Calculations on Rb₂Si₄O₉ (space group C2/m) with r²SCAN yield a net moment of 0.00 μB/formula unit.
With r²SCAN+rVV10, we obtain for CoPt₂IrTe₆ (space group P3̄1m) a net moment of 0.00 μB/formula unit.
Calculations on Sr₃Cr₂Ge₂ (space group Pbcm) with GGA-PBE (remark: another spin order may be lower) yield a net moment of 8.34 μB/formula unit.
With GGA-PBEsol, we obtain for Y₂CrCo₃ (space group R3̄m) (remark: the magnetic order is undecided) a net moment of 0.00 μB/formula unit.